DFT results

Q: What does r2SCAN give for Al1 C1 Gd3 (space group Pm-3m, no. 221)?
A: The reflectance (450 nm) is 43 %, the reflectance (550 nm) is 48 %, the reflectance (633 nm) is 47 % and the reflectance (650 nm) is 47 %.

Task: estimate the r2SCAN result for Ta8Au (space group I4/mmm).
Answer: lowest optical phonon at the zone centre (negative if imaginary) 83.60 cm⁻¹

Task: estimate the r2SCAN result for ScZr3O (space group Pm-3m).
Answer: unscreened plasma energy of free electrons 4.16 eV, lowest plasmon 8.77 eV, sunlight absorbed by an opaque piece 41 %, daylight through a 10 nm film 16 % and mean interband ε2 from 800 to 2500 nm 31

Task: estimate the r2SCAN + SOC result for Br9 Cs1 Hf2 (space group P2/c, no. 13).
Answer: valence spin splitting 0.00 meV, valence spin splitting coefficient α 0.00 eV Å, conduction spin splitting 0.00 meV and conduction spin splitting coefficient α 0.00 eV Å

Q: What does r2SCAN give for PtTiO4 (space group I41md) (remark: signs depend on the cell's orientation)?
A: The piezoelectric stress coefficient (e15) is 0.29 C/m², the piezoelectric stress coefficient (e31) is -0.14 C/m² and the piezoelectric stress coefficient (e33) is -0.49 C/m².

Task: estimate the r2SCAN result for Al2 Cu1 Nb1 (space group P4/mmm, no. 123) (lattice parameters set to TiNbAl2 values).
Answer: density of states within about 0.2 eV of the Fermi level 0.283 states/eV per atom and mean Fermi velocity 5.811 10⁵ m/s

Task: estimate the r2SCAN result for C1 Ga1 Ru1 Y2 (space group P4/mmm, no. 123).
Answer: mean interband ε2 from 800 to 2500 nm 21

Q: What does PET-OMat-S+D3(BJ) (machine-learned potential) give for NaBeP (space group P63/mmc)?
A: The volume is 16.2 Å³/atom.

Task: estimate the r2SCAN+rVV10 result for Ba1 Cu1 In1 S3 (space group Cmcm, no. 63) (elements: metals).
Answer: energy of the cheapest swap of two unlike atoms 1.15 eV

Q: What does r2SCAN give for As2 Ca1 Ir2 (space group P4/nmm, no. 129)?
A: The nearest neighbours (Ir–As) is 2.42 Å and the nearest neighbours (Ca–As) is 3.23 Å.

Q: What does HSE06 give for the point defect Va_B in alpha-boron suboxide (site multiplicity 18, Wyckoff letter h, frac. coords 0.16 0.84 0.14)?
A: The transition level above valence band (+1/0) is 0.28 eV, the transition level below conduction band (+1/0) is 2.52 eV, the transition level above valence band (0/-1) is 1.29 eV and the transition level below conduction band (0/-1) is 1.51 eV.

Q: What does r2SCAN + SOC give for Na2PbTeSe (space group Cmcm)?
A: The valence spin splitting is 0.00 meV, the valence spin splitting coefficient α is 0.00 eV Å, the conduction spin splitting is 0.00 meV and the conduction spin splitting coefficient α is 0.00 eV Å.